Q: What does DFT (r2SCAN) give for GdPS4 (I41/acd)?
A: The unit cell volume (Z = 16) is 2240 Å³.

Task: estimate the PET-OMAD-S (machine-learned potential) result for Bi1 In2 Sb1 (P-4m2).
Answer: conventional cell volume (4 atoms) 144.9 Å³